Simulation summary

r2SCAN+rVV10 predicts that K3YBi2 (P63mc) has a cell volume (Z = 2) of 492.6 Å³.
GGA-PBE gives PrH2 (Fm-3m) a cell volume of 171.6 Å³ and a number of atoms in the cell of 12.
PET-OMat-S (machine-learned potential) gives tetragonal ZrHfSe₄ (I-4m2) a cell volume of 325.6 Å³ and a number of formula units Z of 2.
r²SCAN gives tetragonal Pt₄NiCo₃ (P4mm) a cell volume (Z = 1) of 105.4 Å³.
SevenNet-0 (machine-learned potential) gives half-Heusler MnNiSb (F-43m) a cell volume (12 atoms) of 207.7 Å³.
r²SCAN predicts that tetragonal Zn₅Mn (P4/mmm) has a cell volume (Z = 1) of 84.18 Å³.
PET-OMat-S (machine-learned potential) predicts that rhombohedral Ni₃ZnY₂ (R-3m) has a cell volume (hexagonal axes) of 291.1 Å³ and a number of atoms in the cell of 18.
r²SCAN gives monoclinic AlCu₃Pt₄ (C2/m) a cell volume of 217.4 Å³ and a number of formula units Z of 2.